Computed values

DFT-r2SCAN predicts that Sr4NF5 (#71) has a ratio of bulk modulus to shear modulus of 1.95, a speed of sound (longitudinal) of 4.96 km s⁻¹, a shear wave velocity of 2.74 km s⁻¹, an average acoustic velocity of 3.05 km s⁻¹, a Debye temperature TD of 345 K and a theoretical minimum κL of 0.84 W/(m K).
DFT-r2SCAN predicts that YbCuSi (#194) (remark: metallic, and in good metals electrons carry most of the heat) has a ratio of bulk modulus to shear modulus of 1.70, a speed of sound (longitudinal) of 4.28 km s⁻¹, a shear wave velocity of 2.45 km s⁻¹, an average acoustic velocity of 2.73 km s⁻¹, a Debye temperature TD of 306 K and a theoretical minimum κL of 0.73 W/(m K).
DFT-r2SCAN gives RuRh3Zn2 (P4/mmm) (remark: metallic, and in good metals electrons carry most of the heat) a ratio of bulk modulus to shear modulus of 2.23, a speed of sound (longitudinal) of 5.67 km s⁻¹, a shear wave velocity of 3.01 km s⁻¹, an average acoustic velocity of 3.36 km s⁻¹, a Debye temperature TD of 421 K and a theoretical minimum κL of 1.2 W/(m K).
DFT-r2SCAN gives BaLa2In3 (#123) (remark: metallic, and in good metals electrons carry most of the heat) a ratio of bulk modulus to shear modulus of 2.14, a speed of sound (longitudinal) of 3.20 km s⁻¹, a shear wave velocity of 1.72 km s⁻¹, an average acoustic velocity of 1.92 km s⁻¹, a Debye temperature TD of 177 K and a theoretical minimum κL of 0.36 W/(m K).
DFT-r2SCAN predicts that Co5Ge7 (I4mm) (remark: metallic, and in good metals electrons carry most of the heat) has a ratio of bulk modulus to shear modulus of 1.72, a speed of sound (longitudinal) of 5.96 km s⁻¹, a shear wave velocity of 3.41 km s⁻¹, an average acoustic velocity of 3.79 km s⁻¹, a Debye temperature TD of 472 K and a theoretical minimum κL of 1.2 W/(m K).
DFT-r2SCAN predicts that NiH (#225) (remark: metallic, and in good metals electrons carry most of the heat) has a ratio of bulk modulus to shear modulus of 2.98, a speed of sound (longitudinal) of 6.30 km s⁻¹, a shear wave velocity of 3.03 km s⁻¹, an average acoustic velocity of 3.41 km s⁻¹, a Debye temperature TD of 551 K and a theoretical minimum κL of 2.0 W/(m K). As measured, NiH (Fm-3m) has a Debye temperature of 366 K.
DFT-r2SCAN predicts that TiNiPdIn (#216) (remark: metallic, and in good metals electrons carry most of the heat) has a ratio of bulk modulus to shear modulus of 4.51, a speed of sound (longitudinal) of 4.81 km s⁻¹, a shear wave velocity of 1.99 km s⁻¹, an average acoustic velocity of 2.25 km s⁻¹, a Debye temperature TD of 270 K and a theoretical minimum κL of 0.79 W/(m K).
r²SCAN+U gives Ni2Sc2O7 (#227) a ratio of bulk modulus to shear modulus of 1.67, a speed of sound (longitudinal) of 9.12 km s⁻¹, a shear wave velocity of 5.26 km s⁻¹, an average acoustic velocity of 5.84 km s⁻¹, a Debye temperature TD of 818 K and a theoretical minimum κL of 2.4 W/(m K).
DFT-r2SCAN gives Y3Ir2PtIn3 (P-62m) (remark: metallic, and in good metals electrons carry most of the heat) a ratio of bulk modulus to shear modulus of 3.29, a speed of sound (longitudinal) of 4.00 km s⁻¹, a shear wave velocity of 1.86 km s⁻¹, an average acoustic velocity of 2.09 km s⁻¹, a Debye temperature TD of 225 K and a theoretical minimum κL of 0.56 W/(m K).
DFT-r2SCAN gives LiErW2O8 (#13) a ratio of bulk modulus to shear modulus of 2.44, a speed of sound (longitudinal) of 4.41 km s⁻¹, a shear wave velocity of 2.27 km s⁻¹, an average acoustic velocity of 2.54 km s⁻¹, a Debye temperature TD of 331 K and a theoretical minimum κL of 0.95 W/(m K).
DFT-r2SCAN predicts that SrIn2(P2O7)2 (#15) has a ratio of bulk modulus to shear modulus of 2.05, a speed of sound (longitudinal) of 5.91 km s⁻¹, a shear wave velocity of 3.22 km s⁻¹, an average acoustic velocity of 3.59 km s⁻¹, a Debye temperature TD of 453 K and a theoretical minimum κL of 1.2 W/(m K).
DFT-r2SCAN gives AgAu7Al2 (I4/mmm) (remark: metallic, and in good metals electrons carry most of the heat) a ratio of bulk modulus to shear modulus of 6.01, a speed of sound (longitudinal) of 3.28 km s⁻¹, a shear wave velocity of 1.21 km s⁻¹, an average acoustic velocity of 1.38 km s⁻¹, a Debye temperature TD of 156 K and a theoretical minimum κL of 0.46 W/(m K).
DFT-r2SCAN gives Nb2CuGa3 (#194) (remark: metallic, and in good metals electrons carry most of the heat) a ratio of bulk modulus to shear modulus of 1.59, a speed of sound (longitudinal) of 6.03 km s⁻¹, a shear wave velocity of 3.52 km s⁻¹, an average acoustic velocity of 3.91 km s⁻¹, a Debye temperature TD of 474 K and a theoretical minimum κL of 1.2 W/(m K).
r²SCAN+rVV10 gives AgSb2Te4 (R-3m) (remark: metallic, and in good metals electrons carry most of the heat) a ratio of bulk modulus to shear modulus of 2.39, a speed of sound (longitudinal) of 2.91 km s⁻¹, a shear wave velocity of 1.51 km s⁻¹, an average acoustic velocity of 1.69 km s⁻¹, a Debye temperature TD of 162 K and a theoretical minimum κL of 0.34 W/(m K).
DFT-r2SCAN predicts that Mn2O2Se (#139) (remark: metallic, and in good metals electrons carry most of the heat) has a ratio of bulk modulus to shear modulus of 2.27, a speed of sound (longitudinal) of 5.76 km s⁻¹, a shear wave velocity of 3.04 km s⁻¹, an average acoustic velocity of 3.40 km s⁻¹, a Debye temperature TD of 425 K and a theoretical minimum κL of 1.2 W/(m K).
DFT-r2SCAN predicts that MgGeB2O6 (C2/c) has a ratio of bulk modulus to shear modulus of 1.65, a speed of sound (longitudinal) of 9.28 km s⁻¹, a shear wave velocity of 5.38 km s⁻¹, an average acoustic velocity of 5.97 km s⁻¹, a Debye temperature TD of 864 K and a theoretical minimum κL of 2.6 W/(m K).